Simulation summary

Mg5CdS6 (C2/m), wavelength: 193
functional: HSE06 hybrid DFT
refractive index at 193 nm on HSE06's bands: 3.38
birefringence at 193 nm on HSE06's bands: 0.056

BiCoRuO₆ (P312)
functional: r²SCAN+U
resistivity times mean free path along worst axis: 56.8 ×10⁻¹⁶ Ω m²
spin polarisation of current: 43 %

Hf₂ZrSe₆ (C2/m)
functional: HSE06+SOC
undoped conductivity over relaxation time (600 K): 0.0045 ×10¹⁸ per Ω m s
undoped conductivity over relaxation time (900 K): 0.10 ×10¹⁸ per Ω m s

Ba₄OI₆ (P6₃mc)
functional: r²SCAN and r²SCAN+rVV10
electronic permittivity: 3.85
ionic permittivity: 4.52
refractive index: 1.96
birefringence: 0.008
reflectance below the gap: 0.105
electronic polarisability: 50.2 Å³ per formula unit

NaMgRhF₆ (P3̄1c)
functional: r2SCAN meta-GGA
shear modulus: 24.4 GPa
Young's modulus: 62.5 GPa
Poisson ratio: 0.28
density: 3.84 g/cm³
hydrostatic bulk modulus: 41.4 GPa
universal anisotropy index: 0.89

lithium cobalt oxide (Pnma), (101) facet, spin-restricted
functional: r2SCAN meta-GGA
surface energy: 1.2 J/m2

PtCuZn₄ (C2/m)
functional: r2SCAN meta-GGA
density: 10.62 g/cm³
mean distance to the nearest neighbour: 2.635 Å
lattice constant a: 8.567 Å
lattice constant b: 3.668 Å
lattice constant c: 5.465 Å
β of the conventional cell: 108.8 °

La2ZnCoO6 (R-3)
functional: HSE06 hybrid DFT
calculated least direct gap: 2.48 eV

Mn₅Rh (Cmmm)
functional: r2SCAN meta-GGA
plasma frequency: 3.45 eV
rms Fermi velocity: 3.41 ×10⁵ m/s
resistivity times mean free path: 16.4 ×10⁻¹⁶ Ω m²
lowest plasma frequency: 2.39 eV
highest plasma frequency: 4.03 eV
resistivity times mean free path along best axis: 12.6 ×10⁻¹⁶ Ω m²

TiMoTaC3 (C2)
functional: DFT (PBEsol)
reflectance at 589 nm: 40.90 %
refractive index at 589 nm: 2.783
extinction coefficient at 589 nm: 2.127
refractive index at 193 nm: 1.981
extinction coefficient at 193 nm: 2.468

Ba2Au2In (Immm)
functional: HSEsol
density of states within about 0.2 eV of the Fermi level: 0.587 states/eV per atom

molybdenum ditelluride (P6̄m2), positive charge carriers (holes)
functional: HSE06+SOC
highest power factor over relaxation time (300 K): 5.3 ×10¹⁰ W/(m K² s)
highest power factor over relaxation time (600 K): 11 ×10¹⁰ W/(m K² s)
highest power factor over relaxation time (900 K): 23 ×10¹⁰ W/(m K² s)

Be₂CdS₂Se (Cmc2₁)
functional: SCAN0
volume: 18 Å³/atom

GeSb4S7 (P-3m1)
functional: r²SCAN+rVV10
energy above hull: 87 meV/atom
cohesive energy: 3.30 eV/atom
density: 4.61 g/cm³
formation energy with spin-orbit coupling: -0.224 eV/atom

C₁₇H₁₁Cl₂CuN₃ (P1̄)
functional: r²SCAN+rVV10 shifted to the HSE06 gap
onset of direct absorption at 1 per μm: 3.01 eV
calculated onset above band gap: 0.00 eV
onset of direct absorption at 10 per μm: 3.99 eV
direct absorption at 589 nm: 0.00 per μm
efficiency of an ideal solar cell 0.5 μm thick by direct absorption: 2.4 %

PdSiS (Pca2₁)
functional: r2SCAN meta-GGA
distance to the next valence band: 0.00 eV